Calculated properties

We ran r2SCAN+rVV10 on C3H5LiO2 in P21/c, No. 14 and found that its vibrational free energy F_vib at T = 50 K is 204 meV atom⁻¹, its vibrational free energy F_vib at T = 100 K is 203 meV atom⁻¹, its vibrational free energy F_vib at T = 200 K is 197 meV atom⁻¹, its vibrational free energy F_vib at T = 298 K is 187 meV atom⁻¹, its vibrational free energy F_vib at T = 600 K is 136 meV atom⁻¹ and its vibrational free energy F_vib at T = 1000 K is 32 meV atom⁻¹. We ran r2SCAN+U on RbGdFeO3 in P21/m, No. 11 and found that its Fe 3d orbital occupancy per atom is 6.2, its normalized first moment of the occupied Fe 3d projected density of states about the VBM is -4.04 eV, its O 2p orbital occupancy per atom is 5.1 and its normalized first moment of the occupied O 2p projected density of states about the VBM is -3.30 eV. When BiMgO2F in P4mm is calculated with r²SCAN, the elastic stiffness constant C11 is 170 GPa, the elastic stiffness constant C12 is 88.2 GPa, the elastic stiffness constant C13 is 39.5 GPa, the elastic stiffness constant C33 is 50.3 GPa, the elastic stiffness constant C44 is 22.2 GPa and the elastic stiffness constant C66 is 97.7 GPa. We ran r2SCAN+rVV10 on a neutral In vacancy in zinc-blende InSb in F-43m (In-rich) and found that its defect formation energy is 2.4 eV.